{"compound": "Ba3Cr2MoO9", "space_group": "No. 194", "method": "DFT (r2SCAN)", "mean linear thermal expansion coefficient at 300 K within the full quasi-harmonic approximation (r2SCAN) [10⁻⁶/K]": 10.3, "percentage of the positive CTE contribution offset by negative-Grüneisen modes at 300 K (r2SCAN) [%]": 0.00}